According to SevenNet-0 (machine-learned potential), HfNbC2 (R-3m) has a lowest zone-center optical phonon frequency (negative if imaginary) of 118.0 1/cm.
According to GGA-PBEsol, hexagonal diamond elemental silicon (P63/mmc, hexagonal) (at 8 GPa) has a lowest zone-center optical phonon frequency (negative if imaginary) of 68.08 1/cm.